{"compound": "RuFeY", "space_group": "Imma", "method": "r2SCAN meta-GGA", "crystallographic density Dx [g/cm³]": 7.87, "formation energy ΔEcp relative to the most competing phases [meV atom⁻¹]": 3, "crystal binding energy relative to isolated atoms [eV per atom]": 5.24, "DOS(EF) [per eV per atom]": 0.73}
{"compound": "Ca3Mg3Zn", "space_group": "P21/m", "method": "r2SCAN meta-GGA", "worst-axis resistivity scaling figure of merit ρ0 × λ [×10⁻¹⁶ Ω m²]": 34.7}
{"compound": "2H-NbS2", "space_group": "P63/mmc", "system": "-2.4% biaxial strain in the (0001) plane", "method": "GFN1-xTB (tight binding)", "remark": "doubtful: it relaxed to a cell whose proportions differ from the given one's by over 8%", "mean atomic volume [Å^3/atom]": 15.0}
{"compound": "NaCl-type neptunium nitride", "method": "DFT-LDA", "stiffness matrix element C12 [GPa]": 118.9, "stiffness matrix element C44 [GPa]": 56.23, "largest on-site spin moment [μB]": 2.179, "Poisson's ratio (Hill)": 0.329, "polycrystalline longitudinal sound velocity [km s⁻¹]": 4.668, "transverse wave speed cT in a polycrystalline solid [km s⁻¹]": 2.355, "lab value": "ordered moment = 1.4 μB (for Np)"}
{"compound": "HfZr2NiCu2Al3", "space_group": "Amm2", "method": "r2SCAN meta-GGA", "incompressibility [GPa]": 140}
{"compound": "In2CuNb", "space_group": "P4/mmm", "method": "r2SCAN meta-GGA", "color coordinate L*": 73, "redness (a*)": -1, "b* value": -1, "C*ab": 1}
{"compound": "Mn7Zr5", "space_group": "P-1", "method": "r2SCAN meta-GGA", "average Bader charge of Zr [e]": 0.92, "average Bader charge of Mn [e]": -0.66}
{"compound": "B3 zinc oxide", "system": "Vac_O, Δμ at the growth limit of lowest defect ΔHf", "method": "r²SCAN with HSE06 band edges", "remark": "further charges may be stable", "formation energy with the Fermi level at midgap [eV]": 0.30}
{"compound": "CsNa2SbCl6", "space_group": "R3", "method": "r²SCAN+rVV10", "conduction-band effective mass parallel to the ab plane [m_e]": 2.2, "electron effective mass along c [m_e]": 5.4}
{"compound": "Hf2PrLiN4", "space_group": "Cmcm", "method": "r2SCAN meta-GGA", "remark": "4f levels left out", "E above hull [meV atom⁻¹]": 0.0, "crystallographic density Dx [g/cm³]": 9.57, "DFT+SOC formation energy [eV per atom]": -1.702}
{"compound": "Ga3LaSrO7", "space_group": "Cmm2", "method": "r2SCAN meta-GGA", "EFG Vzz (Sr) [×10²¹ V/m²]": -8.04, "Sr quadrupolar asymmetry parameter ηQ": 0.24, "Sr NQCC (absolute value) [MHz]": 59.3, "highest Sr NQR frequency [MHz]": 9.84, "EFG Vzz (La) [×10²¹ V/m²]": -20.4, "La quadrupolar asymmetry parameter ηQ": 0.10}
{"compound": "ZrScSi", "space_group": "P4/nmm", "method": "r2SCAN meta-GGA", "color coordinate L*": 78, "redness (a*)": -5, "b* value": 0.00, "C*ab": 5}
{"compound": "La8Co2Ni", "space_group": "Cm", "method": "r2SCAN meta-GGA", "La 5d projected DOS at the Fermi level (states/eV per La atom)": 0.95, "La 4f projected DOS at the Fermi level (states/eV per La atom)": 0.093, "Co 3d projected DOS at the Fermi level (states/eV per Co atom)": 0.53, "Ni 3d projected DOS at the Fermi level (states/eV per Ni atom)": 0.29}
{"compound": "Aurivillius-phase SrBi2Ta2O9", "space_group": "Cmc21", "system": "Ta 4f7/2 core level", "method": "HSE06 hybrid DFT", "core-level binding energy referenced to the VBM [eV]": 22.85}
{"compound": "Sn2PbRb2Se4", "space_group": "C2/m", "method": "HSE06 hybrid DFT", "calculated bandgap [eV]": 1.13}
{"compound": "PdCu3Cs2F12", "space_group": "R-3m", "method": "r²SCAN+U", "magnetization M [Bohr magnetons per atom]": 0.00}